Simulation summary

When SrThP2S8 in P42/mbc is calculated with r²SCAN+rVV10 shifted to the HSE06 gap, the n(E ⊥ c) at 589 nm is 2.35 and the real part of the refractive index for E ∥ c at 589 nm is 2.41.